Simulation summary

## HfN₄Na₂Np (P2/m)
DFT (r2SCAN) results
bulk elastic modulus: 114 GPa

## Na2MoCl6 (R-3)
r2SCAN+U+rVV10 results
electron band mass: 2.70 m_0

## NbSi2 on O-terminated diamond(001)
DFT (r2SCAN) results
interfacial energy: -1.73 J/m2

## LiZr2Co4Pd2In3 (Immm)
DFT (r2SCAN) results
net spin moment: 0.00 Bohr magnetons per atom

## D022 vanadium trialuminide, +3.6% shear strain between [100] and [001]
optB88-vdW results
density of states within about 0.2 eV of the Fermi energy: 0.242 states/eV per atom
avg. Fermi velocity v_F: 1.953 10⁵ m/s

## BaSrCaFeO6 (I-4m2)
PBEsol+DMFT results
largest persistent d-electron local moment in the paramagnet: 2.640 Bohr magnetons
maximum short-time (τ = 0) d-shell moment: 2.950 Bohr magnetons

## SiTi₃ (Cmcm)
DFT (r2SCAN) results
ΔE_f: -0.50 eV per atom

## BaCoO₈V₂ (P3̄), at 600 K
r2SCAN+U results
κ_L,a: 1.9 W/(m·K)
κ_lat (b axis): 1.9 W/(m·K)
lattice part of the thermal conductivity along c: 1.2 W/(m·K)

## Gd3CoSn (Pm-3m)
PET-OMat-S (machine-learned potential) results
remark: without LO-TO splitting
highest optical phonon frequency at Γ: 165 cm⁻¹

## CeCoIn₅ (P4/mmm)
DFT (r2SCAN) results
density of electronic states at ε_F: 0.47 per eV per atom

## Co₄Sn₅ (P2₁/m), tin-119 Mössbauer spectra
DFT (r2SCAN) results
average Mössbauer isomer shift (IS) referenced to CaSnO₃ or SnO₂: 1.83 mm/s

## Cl₆VZr (P3̄1c)
r2SCAN+D3 results
ΔE_f: -2.01 eV per atom

## AgCu₂₃Se₃₂Ta₈ (P4̄2m)
r2SCANh results
computed band gap with SOC: 2.36 eV
mass per unit volume: 6.18 g/cm3
E_hull (compound itself excluded from the hull): 1 meV per atom

## Ag₂Cl₄Co (I4̄2m)
r2SCAN+U+rVV10 results
effective DOS N_v (T = 300 K): 1.5e+20 per cm³
separation of the two highest valence bands in the VBM spin channel: 0.04 eV
energy offset to the valence-band maximum of the other spin channel: 0.04 eV

## GeHf₃O₈ (P4̄3m)
DFT (r2SCAN) results
energy offset between the first and second valence bands: 0.00 eV

## La₂PtRh₂Si₃ (Amm2)
DFT (r2SCAN) results
Re(ε) at 633 nm: 1.5
imaginary permittivity ε″ at 633 nm: 14

## KRbSe (F-43m)
rSCAN results
remark: doubtful
hole conductivity effective mass (directional harmonic mean): 2.822 m_0

## Al₃Hf₂Ir₃Mg₃Zr (Imm2)
DFT (r2SCAN) results
remark: doubtful
electron band mass: 1.26 m_0

## Ga₁₆PdSe₁₆Sr₇Te₁₆ (P2), (101) surface plane
DFT (r2SCAN) results
γ_surf: 0.23 J/m2

## Cr₄InMnSe₈ (F4̄3m), at 300 K
DFT (r2SCAN) results
phonon frequency below which 50% of the heat is carried: 43 cm⁻¹
phonon frequency below which 90% of the heat is carried: 104 cm⁻¹

## CoNi₂Si (P2₁/m)
DFT (r2SCAN) results
density of electronic states at ε_F: 0.77 per eV per atom

## Pd₇Zr₃ (C2/m)
DFT (r2SCAN) results
Re(ε) at 633 nm: 11
imaginary permittivity ε″ at 633 nm: 22

## As₂BaCdSr (Cmc2₁)
r2SCAN+rVV10 shifted to the HSE06 gap results
refractive index n_a at 589 nm: 3.71
n_b(589 nm): 3.70
refractive index n in the crystallographic c direction at λ = 589 nm: 3.47

## Cu₂MnSnTe₄ (I4̄2m)
r2SCAN+rVV10 results
number of 5p electrons per tin atom in filled states: 2.2
number of 5s electrons per tellurium atom in filled states: 1.8
occupied Te 5s band center relative to the valence band maximum: -11.74 eV
number of 5p electrons per tellurium atom in filled states: 4.6
occupied Te 5p band center relative to the valence band maximum: -3.23 eV

## Pd₆ScSi₄ (P6̄m2)
DFT (r2SCAN) results
small-sphere absorption in water over the 400–700 nm range: 14 μm²/μm³
small-sphere absorption in water over the 700–1350 nm range: 6.1 μm²/μm³

## AgF₄Hg (I4/mcm)
DFT (r2SCAN) results
effective mass of electrons in the (001) plane: 12 m_0
electron effective mass along [001]: 21 m_0

## Sn4Si2TeSe (P-6m2)
SCAN results
density of states within about 0.2 eV of the Fermi energy: 0.382 states/eV per atom

## O₃₃Ru₁₀Sr₁₁ (P1̄)
DFT (r2SCAN) results
electron effective mass for density of states calculations: 6.5 m_0
N_c at 300 K: 4.1e+20 per cm³
splitting between the lowest CB and the next like-spin CB: 0.00 eV
m_h*: 8.5 m_0
hole density-of-states effective mass: 7.1 m_0
effective DOS N_v (T = 300 K): 4.8e+20 per cm³

## F₆SrW (P1̄)
r2SCAN+U results
critical temperature for antiferromagnetic order: 2.1 K
T_MFA: 4.8 K
Weiss temperature θ_W: -3.7 K
magnon bandwidth W: 1.4 meV
fastest spin-wave speed: 0.76 km/s
slowest spin-wave velocity v_sw: 0.16 km/s

## AsN₂U₂ (P3̄m1)
hybrid DFT (HSE06) results
computed single-spin-channel band gap: 1.41 eV

## crystalline Ru₃Ir in contact with a-ZrO₂, interfacial oxygen 7 nm⁻²
DFT (r2SCAN) results
remark: a learned potential made the glass; this method failed its lab check
effective work function (EWF): 5.622 eV

## AgRhSc₆ (I4/mmm)
DFT (r2SCAN) results
net spin moment: 0.00 Bohr magnetons per atom